Computed values

[r2SCAN+rVV10] Br7Cl5Sr6 (space group Amm2): energy above hull = 99 meV/atom, cohesive energy = 4.15 eV/atom, density = 3.23 g/cm³
[r2SCAN+D3(BJ)-ATM] Br3IO4Sc4 (space group Cm): formation energy = -3.09 eV per atom
[r²SCAN] NSc4Se3 (space group Cmmm): bulk modulus = 102 GPa
[LDA] As2BaF8 (space group C2/m): calculated smallest direct gap = 4.505 eV
[r2SCAN+rVV10] P42/mnm MgH2(100) on Fm-3m MgO(100): work of separation = 1.01 J/m², shortest distance across = 1.89 Å, interface dipole = 1.34 eV
[r²SCAN] GdRhZn (space group Pnma): field gradient Vzz (Gd) = 5.57 ×10²¹ V/m², field gradient's asymmetry (Gd) = 0.21, quadrupole coupling size (Gd) = 171 MHz, highest NQR line (Gd) = 86.1 MHz, field gradient Vzz (Rh) = -8.01 ×10²¹ V/m², field gradient's asymmetry (Rh) = 0.78
[r²SCAN] Nb2O6Ti (space group Pmn21): volume = 11.3 Å³ per atom
[r2SCAN+rVV10 with HSE06 band edges] film of NbRu(110) (P4/mmm) on SrMg2As2(10-11) (P-3m1) (remark: this method failed a lab check: a barrier's change between two metals on one substrate): electron barrier = 0.433 eV, hole barrier = 1.43 eV